{"compound": "Cd3Hg2Se2Te3", "space_group": "No. 8", "system": "neutral Te monovacancy (V_Te) (next to 4 Cd), 30-atom cell", "method": "TPSSh", "calculated widest gap in the density of states around E_F [eV]": 1.397, "calculated energy separation between the highest filled and lowest empty states [eV]": 1.397}
{"compound": "CuGeO3", "space_group": "No. 12", "system": "at 600 K", "method": "r2SCAN+rVV10", "a-axis lattice thermal conductivity of a single 100 nm grain [W/mK]": 2.0, "b-axis κ_ph within one 100 nm crystallite [W/mK]": 10, "single-grain lattice thermal conductivity κ_l (c axis, 100 nm grain) [W/mK]": 1.6}